DFT results

According to r²SCAN+U+rVV10, RbPbCo₂Cl₈ (R3̄) has a partial DOS of Pb 6s states at E_F per eV and Pb atom of 0.71, a partial DOS of Pb 6p states at E_F per eV and Pb atom of 0.007, a partial DOS of Co 3d states at E_F per eV and Co atom of 0.37 and a partial DOS of Cl 3p states at E_F per eV and Cl atom of 0.44.
At the HSE06 level, Tl3SmSb2Se6 (C2/m) (remark: 4f levels left out) shows a calculated min. direct gap of 1.33 eV, a calculated band gap in the presence of spin-orbit coupling of 0.96 eV and a calculated minimum direct band gap with spin-orbit coupling of 1.19 eV.
At the r2SCAN level, CeRuSi₃ (I4mm) shows a density of states at the Fermi level of 0.75 per eV per atom.
At the r2SCAN level, Zn₂Pt₂SnO₈ (Pnnm) shows a volume of 12.3 Å³/atom.